When tetragonal SrRu$_{2}$Ge$_{2}$B (P4/mmm) is calculated with r2SCAN meta-GGA, the reflectance trough wavelength is 530 nm and the R at the reflectance dip is 37 %.
When tetragonal MnPd$_{3}$In$_{2}$ (P4/mmm) is calculated with r2SCAN meta-GGA, the Mn 3d orbital occupancy per atom is 5.4, the occupied Mn 3d band center relative to the Fermi level is -3.19 eV, the Pd 4d orbital occupancy per atom is 9.4, the occupied Pd 4d band center relative to the Fermi level is -3.32 eV, the In 5s orbital occupancy per atom is 1.0 and the occupied In 5s band center relative to the Fermi level is -6.68 eV.
When a largely disordered Ba$_{3}$Al/a-ZrO$_{2}$ gate stack, interfacial oxygen 2 nm⁻² is calculated with r2SCAN meta-GGA (remark: a learned potential made the glass; this method failed its lab check), the EWF is 3.369 eV.
We ran r2SCAN meta-GGA on cubic Zr$_{3}$Cu$_{2}$Zn (Fd$\bar{3}$m) and found that its shortest Cu–Zn bond length is 2.55 angstrom and its shortest Zr–Cu bond length is 2.87 angstrom.
We ran r²SCAN+rVV10 on Fm-3m CsH(110) on Pm-3m LaAlO3(110) and found that its ideal work of separation (W$_{sep}$) is 0.966 J/m^2, its smallest cross-interface atomic separation is 1.75 angstrom and its interfacial dipole shift is -2.76 eV.
We ran r2SCAN meta-GGA on monoclinic Y$_{2}$NiIr$_{2}$ (C2/c) and found that its volume per atom is 19 Å³ per atom.
When orthorhombic Sb$_{2}$S$_{3}$(100) covered by hexagonal Ti$_{2}$AlC(0001) is calculated with r²SCAN+rVV10, the smallest cross-interface atomic separation is 2.30 angstrom and the interfacial dipole shift is 0.148 eV.
We ran r2SCAN meta-GGA on Ti3CrCo2 (Cmmm) and found that its reflectance trough wavelength is 560 nm and its R at the reflectance dip is 52 %.
We ran r²SCAN+rVV10 on La6Ge2Se3S (C2/m) and found that its mean atoms-in-molecules (AIM) basin volume for La is 23.5 Å^3, its mean atoms-in-molecules (AIM) basin volume for Ge is 35.5 Å^3, its mean atoms-in-molecules (AIM) basin volume for Se is 34.0 Å^3 and its mean atoms-in-molecules (AIM) basin volume for S is 30.1 Å^3.
We ran r²SCAN+rVV10 on C6H6CaCl2N2O (Pc) and found that its stiffness coefficient c$_{46}$ is -2.8 GPa.
We ran HSE06 hybrid DFT on triclinic calcium magnesium diphosphate (P$\bar{1}$) and found that its high-frequency dielectric constant is 2.62, its optical refractive index is 1.62, its birefringence is 0.023, its electronic zero-frequency reflectivity R(0) is 0.056 and its electronic polarisability is 10.6 Å³ per formula unit.
We ran HSE06 hybrid DFT on C49 hafnium disilicide (Cmcm) (biaxially strained by +0.5% in the (010) plane) and found that its minimum optical phonon frequency ω$_{min}$ at the Γ point (imaginary modes negative) is 108.5 cm-1.
When free holes in triclinic CsSnSe$_{3}$ (P$\bar{1}$) is calculated with r²SCAN + SOC (remark: The undoped crystal's own electrons and holes change the coefficient by 10 μV/K or more up to 10¹⁸ per cm³ at 900 K, and the second set's often at heavier doping and lower temperature too. Those values hang on the gap, and on giving electrons and holes the same relaxation time. r2SCAN usually makes a gap too narrow. HSE06 gives these bands a gap of 1.89 eV), the maximum PF/τ at 300 K is 7.4 ×10¹⁰ W/(m K² s), the maximum PF/τ at 600 K is 15 ×10¹⁰ W/(m K² s) and the maximum PF/τ at 900 K is 18 ×10¹⁰ W/(m K² s).
When orthorhombic Au$_{3}$Al (Immm) is calculated with r2SCAN meta-GGA, the plasma frequency ω$_{p}$ is 6.61 eV, the v$_{F}$,rms is 11.3 ×10⁵ m/s, the bulk resistivity × electron mean free path is 13.3 ×10⁻¹⁶ Ω m², the smallest principal plasma frequency is 5.28 eV, the maximum plasma frequency is 7.30 eV and the figure of merit ρλ along the optimal transport axis is 11.5 ×10⁻¹⁶ Ω m².
When monoclinic Ba$_{3}$Ce$_{2}$ZrAs$_{6}$ (C2/m) is calculated with r²SCAN+rVV10, the E$_{hull}$ is 22 meV per atom, the cohesive energy per atom is 4.74 eV/atom and the density is 5.82 g/cm^3.
We ran r²SCAN+U on Y2MgCrO6 (P-1) and found that its largest spin magnetic moment in an atom-centered sphere is 1.66 μB.
We ran r2SCAN meta-GGA on tetragonal CmZnSbO (P4/nmm) and found that its m* of holes parallel to the (001) plane is 0.22 m₀ and its c-axis hole effective mass is 1.8 m₀.
We ran PET-OMAD-S (machine-learned potential) on rhombohedral TiHgS$_{2}$ (R$\bar{3}$m) and found that its minimum optical phonon frequency ω$_{min}$ at the Γ point (imaginary modes negative) is 16.86 cm-1.
We ran r²SCAN+rVV10+SOC on Nb2PtGa3 (P63/mmc) and found that its density of states within about 0.4 eV of the Fermi energy is 0.366 states/eV per atom.
When tetragonal In$_{4}$GeBi$_{2}$S (I$\bar{4}$2m) is calculated with HSE06 hybrid DFT, the E$_{f}$ is -0.1 eV/atom.
We ran r2SCAN meta-GGA on Ir2P on β-Ga2O3(100) and found that its interfacial energy σ is 1.56 J/m^2.
When triclinic C$_{32}$H$_{30}$N$_{4}$O$_{4}$ (P$\bar{1}$) is calculated with r²SCAN+rVV10, the E$_{hull}$ is 224 meV per atom, the cohesive energy per atom is 5.05 eV/atom and the density is 1.34 g/cm^3.
When the (100) surface of CaTaO2N (Pmc21) (ending in half a plane of CaO over O, from the bulk band edges) is calculated with r2SCAN meta-GGA, the valence band maximum below the vacuum level is 4.5 eV.
When tetragonal BaSr$_{2}$AlO$_{4}$F (I4/mcm) (biaxially strained by -1.6% in the (110) plane) is calculated with HSE06+BSE, the E$_{B}$ of the lowest-lying direct exciton is 0.726 eV and the n$_{BSE}$(589 nm) is 1.911.